DFT results

Within hybrid DFT (HSE06), dysprosium incorporated on the calcium sublattice in Sn2CdCaSe4 in P2/m (remark: 4f levels left out) is found to have a transition level above valence band (+1/0) of 0.27 eV and a transition level below conduction band (+1/0) of 0.00 eV.

Lithium incorporated on the zinc sublattice in ZnLaSbO in P4/nmm was studied in DD-RSH-CAM, where its transition level above valence band (0/-1) equals 0.01 eV and its transition level below conduction band (0/-1) equals 0.78 eV.

Within hybrid DFT (HSE06), phosphorus incorporated on the selenium sublattice in RuBiSe in P2_1/c (remark: further charges may be stable) is found to have a transition level above valence band (+1/-1) of 0.19 eV and a transition level below conduction band (+1/-1) of 0.75 eV.

A silicon monovacancy complexed with arsenic incorporated on the silicon sublattice in zinc blende SiGe in F-43m (an ordered alloy) was studied in DFT (r2SCAN) (remark: As_Si–v_Si(+1) can rearrange into a lower defect; at or just beyond a band edge in HSE06), where its transition level above valence band (+2/+1) equals -0.19 eV.

Within DD-RSH-CAM, an indium-on-barium antisite in In2Ba3O6 in I4/mmm (site 2a at 0 0 0) is found to have a transition level above valence band (+1/0) of 3.09 eV and a transition level below conduction band (+1/0) of 0.01 eV.

Fluorine incorporated on the oxygen sublattice in Ti3O3N2 in Cm (site 2a at 0.91 0 0.56) was studied in hybrid DFT (HSE06), where its transition level above valence band (+1/0) equals 2.96 eV and its transition level below conduction band (+1/0) equals 0.01 eV.

Within hybrid DFT (HSE06), the hydrogen interstitial in K3B6O10Br in R3m is found to have a transition level above valence band (+1/-1) of 3.38 eV and a transition level below conduction band (+1/-1) of 3.27 eV.

An oxygen monovacancy in NbCuO3 in P2_1/c (site 4e at 0.25 0.62 0.01) was studied in hybrid DFT (HSE06) (remark: further charges may be stable), where its transition level above valence band (+2/0) equals 1.29 eV and its transition level below conduction band (+2/0) equals 0.53 eV.

Within r²SCAN with HSE06 band edges, tantalum incorporated on the hafnium sublattice in monoclinic HfO2 is found to have a transition level above valence band (+1/0) of 4.46 eV, a transition level below conduction band (+1/0) of 1.23 eV, a transition level above valence band (0/-1) of 4.95 eV and a transition level above valence band (-1/-2) of 5.65 eV.

Se on Zn's site in Zn3BeSe4 in I-42m (site 4d at 0 0.5 0.25) was studied in r²SCAN with HSE06 band edges (remark: further charges may be stable), where its transition level above valence band (-1/-2) equals 2.02 eV and its transition level below conduction band (-1/-2) equals 0.96 eV.

Within r²SCAN+rVV10 with HSE06 band edges, strontium incorporated on the silver sublattice in In2Ag2Se3S in C2 is found to have a transition level above valence band (+1/0) of 1.15 eV and a transition level below conduction band (+1/0) of 0.01 eV.

Nitrogen incorporated on the oxygen sublattice complexed with nitrogen incorporated on the oxygen sublattice in cubic Sc2O3 was studied in PBE0, where its transition level above valence band (+3/+2) equals 2.15 eV, its transition level above valence band (+2/+1) equals 3.15 eV and its transition level above valence band (+1/-2) equals 3.55 eV.

Within hybrid DFT (HSE06), titanium incorporated on the aluminum sublattice in Al2MgSiN4 in I-42m (remark: further charges may be stable) is found to have a transition level above valence band (+1/0) of 3.40 eV and a transition level below conduction band (+1/0) of 1.08 eV.

Within hybrid DFT (HSE06), interstitial Na in zinc-blende InAs in F-43m is found to have a transition level above valence band (+1/0) of 0.43 eV and a transition level below conduction band (+1/0) of 0.00 eV.

Within r²SCAN+rVV10 with HSE06 band edges, Si on Ga's site in CuAu-ordered Ga2SbAs in P-4m2 is found to have a transition level above valence band (+1/0) of 0.66 eV and a transition level below conduction band (+1/0) of 0.00 eV.

Within hybrid DFT (HSE06), an arsenic monovacancy complexed with nitrogen incorporated on the arsenic sublattice in GaAs (remark: N_As–v_As(-3) can rearrange into a lower defect; N_As–v_As can rearrange into a lower defect; at or just beyond a band edge in HSE06) is found to have a transition level above valence band (-1/-3) of 1.37 eV and a transition level below conduction band (-1/-3) of -0.02 eV.